Task: estimate the r2SCAN result for a Sn–O defect pair (Sn_Ga–O_i) in beta-gallium oxide.
Answer: binding energy (positive if they attract) (Sn_Ga(+1) + O_i(+1) → Sn_Ga–O_i(+2)) -0.42 eV and binding energy (positive if they attract) (Sn_Ga(+1) + O_i(-2) → Sn_Ga–O_i(-1)) 1.27 eV

Task: estimate the r²SCAN+U result for PbBiPuO6 [P-31c].
Answer: sizes of spin moments (with spin-orbit coupling, Pu) 1.18 μB

Q: What does HSE06 give for PbTa5Ge6 [Cmmm, orthorhombic]?
A: The density of states within about 0.4 eV of the Fermi level is 0.396 states/eV per atom.

Task: estimate the r2SCAN result for BaLa2F8 [P4/mmm, tetragonal].
Answer: energy above hull 102 meV/atom, cohesive energy 5.86 eV/atom and density 4.51 g/cm³

Task: estimate the r²SCAN+U+rVV10 result for SrMn5Cl12 [C2/m, monoclinic].
Answer: volume 24.1 Å³ per atom

Q: What does r2SCAN give for Mg8Au [I4/mmm, tetragonal]?
A: The shear modulus is 14.9 GPa, the Young's modulus is 40.4 GPa, the Poisson ratio is 0.36, the density is 3.46 g/cm³, the hydrostatic bulk modulus is 47.4 GPa and the universal anisotropy index is 24.

Q: What does r²SCAN+rVV10 give for Tl2YAcSe4 [P2/m]?
A: The energy above hull is 37 meV/atom, the cohesive energy is 4.56 eV/atom, the density is 6.92 g/cm³ and the formation energy with spin-orbit coupling is -1.563 eV/atom.

Task: estimate the r²SCAN+rVV10 result for GeTeS glass (atomic ratio Ge:Te:S = 50:15:35) (remark: a learned potential made the glass).
Answer: mean Born charge (Ge) 2.14 e, mean Born charge (S) -2.29 e and mean Born charge (Te) -1.74 e